Simulation summary

(NH4)3NaSn4F12 (P1); r²SCAN+rVV10; depth of the hole polaron level 3.05 eV; self-trapping energy for holes 1.42 eV
Ti2V2SiGe (I4mm); PBEsol; volume 14.4 Å^3/atom
CaLu2O4 (Cmcm); r2SCAN; lattice thermal conductivity along the a axis at room temperature from the Boltzmann transport equation with r2SCAN 10.05 W m-1 K-1; lattice thermal conductivity along the b axis at room temperature (BTE, r2SCAN) 5.64 W m-1 K-1; lattice contribution to the c-axis thermal conductivity at room temperature from Boltzmann transport theory at the r2SCAN level 5.15 W m-1 K-1; phonon mean free path at which the normalized cumulative κL reaches 0.5 (BTE with r2SCAN, T = 300 K) 23.7 nm; average LTC at room temperature excluding isotope scattering, from r2SCAN Boltzmann transport calculations 6.96 W m-1 K-1; four-phonon scattering fraction for heat-carrying modes at room temperature from the Boltzmann transport equation with r2SCAN 10.9 %
Sc2GeTe4 (C2/m); vdW-DF3-opt2; volume 29.3 Å^3/atom